Simulation summary

r²SCAN predicts that 15R-ZnS has a wavenumber of the lowest-lying optical phonon at the Brillouin zone centre (negative if imaginary) of 49.55 cm⁻¹. r²SCAN gives orthorhombic AgGaS₂ an Ag-projected ⟨ω_ph⟩ of 70 cm⁻¹, a Ga-projected ⟨ω_ph⟩ of 179 cm⁻¹ and a S-projected ⟨ω_ph⟩ of 263 cm⁻¹. r²SCAN predicts that MgSc2Ir (P4/mmm) has a lattice parameter a of 3.130 Å, a lattice parameter c of 8.347 Å, a D_calc of 6.221 g/cm^3, a mean nearest-neighbour (NN) spacing of 2.858 Å and a closest atom–atom distance of 2.768 Å. r²SCAN gives a neutral Zr monovacancy in orthorhombic Sc₂ZrN₂ (Immm) (at the Zr-rich extreme) a formation energy before relaxation of 4.43 eV and a total magnetic moment change ΔM of 0.0 Bohr magnetons. HSE06 + spin-orbit coupling predicts that p-type carriers in monoclinic SrCl₂·2H₂O (C2/c) has an absolute Seebeck coefficient S(T = 300 K) at doping level N = 1e+18 cm⁻³ of 642 μV K⁻¹, an absolute Seebeck coefficient S(T = 300 K) at doping level N = 1e+19 cm⁻³ of 445 μV K⁻¹, an absolute Seebeck coefficient S(T = 300 K) at doping level N = 1e+20 cm⁻³ of 253 μV K⁻¹ and an absolute Seebeck coefficient S(T = 300 K) at doping level N = 1e+21 cm⁻³ of 95 μV K⁻¹. r2SCAN+U predicts that monoclinic Y₂NiAlO₆ (P2₁/c) has a calculated E_gap of 0.84 eV. r²SCAN gives monoclinic MgSi (P2₁/m) a ΔE_f of -0.03 eV per atom. r²SCAN predicts that rhombohedral Mn₂NiMoO₆ (R3) (at 8 GPa) (remark: doubtful) has a DOS within ~0.2 eV of E_F of 0.421 states/eV per atom and a largest on-site spin moment of 4.175 Bohr magnetons. r²SCAN predicts that CaPt2ZnSn (P4/nmm) has a DOS within ~0.2 eV of E_F of 0.499 states/eV per atom, an elastic stiffness c11 of 111.1 GPa, an elastic stiffness c12 of 67.31 GPa, an elastic stiffness c13 of 104.4 GPa, an elastic stiffness c33 of 153.0 GPa and an elastic stiffness c44 of 30.16 GPa. r2SCAN + spin-orbit coupling gives p-type carriers in cubic K₂Sn₂O₃ a (S²σ/τ)_max at T = 300 K of 2.0 ×10¹⁰ W/(m K² s), a (S²σ/τ)_max at T = 600 K of 5.5 ×10¹⁰ W/(m K² s) and a (S²σ/τ)_max at T = 900 K of 9.9 ×10¹⁰ W/(m K² s). r²SCAN gives Co3InSn5 (C2/m) a Sn 5s electron count per atom (filled states) of 1.6, an E_F-referenced center of mass of the occupied Sn 5s partial DOS of -7.19 eV, a Sn 5p electron count per atom (filled states) of 2.5 and an E_F-referenced center of mass of the occupied Sn 5p partial DOS of -3.05 eV. HSE predicts that tetragonal TlMnBr₂Cl (P4/mmm) has a calculated minimum direct band gap of 4.39 eV and a calculated E_gap with SO coupling of 3.88 eV. GFN1-xTB (tight binding) gives tetragonal Ga₅NAs₄ (I4̄m2) a wavenumber of the lowest-lying optical phonon at the Brillouin zone centre (negative if imaginary) of 48.79 cm⁻¹. Meep, on r2SCAN gives tetragonal TiTaSe (P4/nmm) an ER of the wire-grid polarizer (WGP) at 365 nm of 29.0 dB and a WGP transmission T (λ = 365 nm) of 65 %. HSE06 + spin-orbit coupling predicts that p-type carriers in rhombohedral SiP₂Se₆ (R3) has an absolute Seebeck coefficient S(T = 900 K) at doping level N = 1e+18 cm⁻³ of 820 μV K⁻¹, an absolute Seebeck coefficient S(T = 900 K) at doping level N = 1e+19 cm⁻³ of 622 μV K⁻¹, an absolute Seebeck coefficient S(T = 900 K) at doping level N = 1e+20 cm⁻³ of 424 μV K⁻¹ and an absolute Seebeck coefficient S(T = 900 K) at doping level N = 1e+21 cm⁻³ of 228 μV K⁻¹. LDA gives HfCoAl2 (Cmcm) a D_calc of 8.24 g/cm^3, an energy relative to competing phases of 10 meV per atom and a N(E_F) of 0.50 per eV per atom. r²SCAN gives Cd3ZnSe4 (P-43m) a shear modulus μ of 18 GPa and a modulus of elasticity of 48 GPa. r2SCAN+rVV10 gives triclinic MnPS₄ (P1̄) a hole mass 14° off the ab-plane normal of 1.5 m₀, a hole effective mass m_h* at 21° from [100] of 3.8 m₀ and an effective mass of holes at 18° to the b-axis of 12 m₀. HSE predicts that Sn on the In site in orthorhombic In₂Se₃ (Imm2) (remark: further charges may be stable) has a charge-state transition level (0/+) referenced to the VBM of 1.12 eV and a charge-state transition level (0/+) under the CBM of 0.01 eV. r²SCAN gives tetragonal CoPdP (P4/nmm) a Re ε_r at 633 nm wavelength of 4.3 and an ε_2 at 633 nm of 14. HSE06 + spin-orbit coupling gives wurtzite InN an intrinsic Seebeck coefficient along the a axis at 600 K of -465 μV K⁻¹, an intrinsic Seebeck coefficient along the a axis at 900 K of -296 μV K⁻¹, an undoped c-axis Seebeck coefficient at 600 K of -475 μV K⁻¹ and an undoped c-axis Seebeck coefficient at 900 K of -304 μV K⁻¹. r²SCAN predicts that orthorhombic NiAl₂S₄ (Imma) has a main component V_zz of the EFG tensor at Ni of 6.52 ×10²¹ V/m², a (V_xx − V_yy)/V_zz at the Ni site of 0.29, a size of the Ni NMR quadrupolar coupling C_Q of 25.6 MHz and a highest zero-field quadrupole resonance frequency of the Ni nuclei of 13.0 MHz. HSE gives KRbBi2S4 (C2) a D_calc of 4.261 g/cm^3, a mean nearest-neighbour (NN) spacing of 2.724 Å, a lattice parameter a of 8.972 Å, a lattice parameter b of 9.549 Å, a lattice parameter c of 7.175 Å and a lattice angle β of the conventional cell of 121.7 deg. LDA predicts that monoclinic HfZrTiS₆ (Cm) (under uniaxial strain of +1.2% in the [010] direction) has a calculated minimum direct band gap of 0.397 eV.